First-principles data

ordered Cs₀.₂₅Rb₀.₂₅Li₀.₅Br₀.₅Cl₀.₅ (Amm2) by MS1 => effective mass of electrons 0.46 m_0
RbMn4(PO4)3 (Pnnm) by r²SCAN+U => effective mass of electrons 0.53 m_0
K1 O12 P4 Sm1 (C2/c) by DFT-r2SCAN => effective mass of electrons 0.53 m_0
ordered In₀.₄Ga₀.₄Al₀.₂P (Imm2) by DFT (LDA) => effective mass of electrons 0.11 m_0
LiLaAg2P2 (P-3m1) by DFT-r2SCAN => effective mass of electrons 0.23 m_0
Ti(SO4)2 (C2/m) by r²SCAN+rVV10 => effective mass of electrons 12.00 m_0
Be2 Hg2 Mg1 Te5 (Imm2) by DFT-PBEsol => effective mass of electrons 0.09 m_0
Ho1 Rb1 Se4 Si1 (P2₁/m) by r²SCAN+rVV10 => effective mass of electrons 0.76 m_0
Ca1 Cl6 H2 (C2/c) by r²SCAN+rVV10 => effective mass of electrons 12.00 m_0
CaCu2SiSe4 (I-42m) by HSEsol => effective mass of electrons 0.18 m_0
Ba1 Ca2 Mg1 Te4 (Cmcm) by r²SCAN+rVV10 => effective mass of electrons 0.41 m_0
F3 In2 N3 Sc2 (C2) by DFT-r2SCAN => effective mass of electrons 0.40 m_0
ordered Mg₀.₈Zn₀.₂S₀.₂Se₀.₈ (P1), uniaxially strained by -3% along [001], zero transverse strain by DFT-HSE06 => effective mass of electrons 0.21 m_0
Br2 O2 Pb4 S1 (C2/m), nanosheet, 2 monolayers by DFT-HSE06 => effective mass of electrons 0.28 m_0
γ-lead tetragermanate by DFT-PBEsol => effective mass of electrons 1.30 m_0
Nb1 O8 Ti3 (Cmc2₁) by r²SCAN+U => effective mass of electrons 5.30 m_0
ordered Sb₂Se₂.₆₂₅S₀.₃₇₅ (P1̄) by r²SCAN+rVV10 => effective mass of electrons 0.42 m_0
C1 Na1 O3 Tl1 (C2/m) by DFT-r2SCAN => effective mass of electrons 0.47 m_0
C4HN5 (P21/c), +1.6% biaxial strain in the (010) plane by r²SCAN+rVV10 => effective mass of electrons 2.67 m_0
Te₂Br (ditellurium bromide) (Cm) by r²SCAN+rVV10 => effective mass of electrons 0.86 m_0
Br8 Cd2 K1 Mn1 (P1̄) by r²SCAN+U+rVV10 => effective mass of electrons 4.00 m_0
Rb3Ag2MgF9 (P-3m1) by DFT-r2SCAN => effective mass of electrons 2.50 m_0
Cs1 O8 Sm1 W2 (P3̄m1) by DFT-r2SCAN => effective mass of electrons 1.30 m_0
Ag₂SeO₄ (silver(I) selenate) (I4̄2m) by DFT-r2SCAN => effective mass of electrons 0.39 m_0
Mg2PbCl6 (P-31m), +3% biaxial strain in the (0001) plane by DFT-r2SCAN => effective mass of electrons 0.89 m_0
Au7 I1 P10 (P6̄2m) by DFT-r2SCAN => effective mass of electrons 0.21 m_0
ordered AgGe₀.₅Si₀.₅S₂ (Fmm2) by DFT (LDA) => effective mass of electrons 0.37 m_0
Ag1 Al1 F6 Fr2 (Fm3̄m) by DFT-r2SCAN => effective mass of electrons 0.53 m_0
LaIrSe3 (Pnma) by DFT-r2SCAN => effective mass of electrons 0.68 m_0
Al1 Mo4 Se8 (F4̄3m) by DFT-r2SCAN => effective mass of electrons 9.80 m_0
Cs4 Pb1 S12 U3 (Im3̄m) by r²SCAN+rVV10 => effective mass of electrons 5.30 m_0
C₈H₉BrN₂O₃ (P1̄) by r²SCAN+D3(BJ) (remark: doubtful) => effective mass of electrons 3.93 m_0